First-principles data

At the r2SCAN level, takedaite (tricalcium diborate) shows a band gap's slope at 300 K of -1.26 meV/K, a band gap's zero point shift of -701 meV, a band gap's shift at 300 K of -912 meV, a band gap's change from 0 to 300 K of -211 meV and a mean electronic permittivity of 3.00.

According to r2SCAN, In₂Sr₃Si₄ [C2/m] has a nearest neighbours (Si–Si) of 2.51 Å, a nearest neighbours (In–Si) of 2.63 Å and a nearest neighbours (Sr–Si) of 3.06 Å.

According to r²SCAN+rVV10, AlBiS₃ [P2₁/c] has a calculated band gap of 2.35 eV.

At the r²SCAN with HSE06 band edges level, F replacing S (F_S) in stannite copper zinc silicon sulfide [I4̄2m] (under the most favorable growth conditions for the defect) shows a formation energy with Fermi level in mid gap of 1.81 eV.